{"compound": "tetragonal Ag5LaF8", "space_group": "I-4m2", "method": "PET-MAD-S 1.6 (machine-learned potential)", "energy of formation [eV per atom]": -2.1}